Computed values

Calculations on Fr2NaCmI6 [Fm-3m] with r²SCAN+rVV10 yield an opposite-spin valence band edge below the VBM of 0.00 eV and an energy of the other spin channel's band edge above the conduction band minimum of 0.73 eV.